DFT results

Q: What does r2SCAN give for Ru1 Y8 Zn2 in C2/m?
A: The formation energy is -0.22 eV atom⁻¹.

Q: What does r2SCAN+U give for Ag1 Cl6 Cr1 Na1 in C2?
A: The formation energy is -1.24 eV atom⁻¹.

Task: estimate the TPSS result for Cd3 Hg1 S1 Se1 Te2 in Cm (remark: doubtful: it includes the strain energy of another functional's geometry).
Answer: formation energy -0.38 eV atom⁻¹

Task: estimate the r2SCAN result for Hf2 V1 Zn1 in P4/mmm.
Answer: formation energy -0.16 eV atom⁻¹

Q: What does r2SCAN give for F6 Li2 Sn1 in P321?
A: The formation energy is -2.96 eV atom⁻¹.

Q: What does PBEsol give for Hf1 N3 Nb1 Ti1 in I4mm?
A: The formation energy is -1.65 eV atom⁻¹.

Q: What does r2SCAN give for C1 Ge2 Mn2 Sc1 Y1 in Cm?
A: The formation energy is -0.60 eV atom⁻¹.

Task: estimate the r2SCAN result for RhPtNi2Ge2 in P4mm.
Answer: formation energy -0.41 eV atom⁻¹

Task: estimate the r2SCAN+rVV10 result for MgScVS4 in P4122.
Answer: formation energy -1.68 eV atom⁻¹

Task: estimate the r2SCAN result for NiHg in Pm-3m.
Answer: formation energy 0.23 eV atom⁻¹

Task: estimate the r2SCAN result for C1 Co2 Si1 Sn1 Y2 in Cm.
Answer: formation energy -0.54 eV atom⁻¹

Task: estimate the r2SCAN result for B6 C3 Pa2 Sc1 in P6/mmm.
Answer: formation energy -0.66 eV atom⁻¹

Task: estimate the LAK result for La2 Li1 O6 Ru1 in C2/m (remark: not the ground state; doubtful: it includes the strain energy of another functional's geometry).
Answer: formation energy -2.81 eV atom⁻¹

Task: estimate the r2SCAN result for Co1 Cr1 F6 in R-3.
Answer: formation energy -2.61 eV atom⁻¹

Task: estimate the r2SCAN+rVV10 result for a random solid solution of Bi1.5Tb0.5S3 in Pnma.
Answer: formation energy -0.93 eV atom⁻¹

Q: What does vdW-DF3-opt1 give for Hg2 Mg1 Te4 Zn1 in R3m (remark: doubtful: it includes the strain energy of another functional's geometry)?
A: The formation energy is -0.34 eV atom⁻¹.

Task: estimate the r2SCAN result for Co1 Ga2 Zr6 in P-62m.
Answer: formation energy -0.41 eV atom⁻¹

Q: What does r2SCAN+rVV10 give for Hg1 Te1 in F-43m?
A: The formation energy is -0.16 eV atom⁻¹.
When Hg1 Te1 (F-43m) is measured, the formation enthalpy is -7.6 kcal/mol, or -0.165 eV/atom (298 K).

Task: estimate the r2SCAN+U result for Ni5 O15 Sr6 in R-3.
Answer: formation energy -2.01 eV atom⁻¹

Q: What does r2SCAN give for Cr1 H1 Pd3 in Pm-3m?
A: The formation energy is -0.15 eV atom⁻¹.

Q: What does PBEsol+D3(BJ) give for As1 Ca2 Cs2 Sb1 in P4mm?
A: The formation energy is -0.88 eV atom⁻¹.

Task: estimate the PBEsol result for Lu2B2O4SeS in Cm.
Answer: formation energy -2.48 eV atom⁻¹

Task: estimate the HSE06 result for Ba1 O3 Pt1 in P6322.
Answer: formation energy -1.56 eV atom⁻¹

Q: What does r2SCAN give for Hf1 Sc3 Y1 in P-1?
A: The formation energy is 0.07 eV atom⁻¹.

Q: What does r2SCAN give for CsCl-type LaHg in Pm-3m?
A: The formation energy is -0.58 eV atom⁻¹.

Task: estimate the r2SCAN result for Au3 In1 Mn1 in P21/m.
Answer: formation energy -0.24 eV atom⁻¹

Q: What does r2SCAN give for HgRhPuO6 in P-31c?
A: The formation energy is -1.48 eV atom⁻¹.

Task: estimate the r2SCAN+U+rVV10 result for Br6 K2 Mn1 Sr1 in P21/c.
Answer: formation energy -1.89 eV atom⁻¹

Task: estimate the r2SCAN+U+rVV10 result for Fe6 Ni2 O15 Te2 in R32.
Answer: formation energy -1.49 eV atom⁻¹

Q: What does HSE06+D3 give for cubic CdSe in F-43m?
A: The formation energy is -0.69 eV atom⁻¹.
As measured, CdSe (α, P63mc) has a formation enthalpy of -142.6 kJ/mol (298.15 K, Knudsen/torsion effusion).

Task: estimate the r2SCAN result for Ba1 In3 in Cmcm.
Answer: formation energy -0.49 eV atom⁻¹

Q: What does r2SCAN give for Mg1 S12 V6 in P21/m?
A: The formation energy is -1.13 eV atom⁻¹.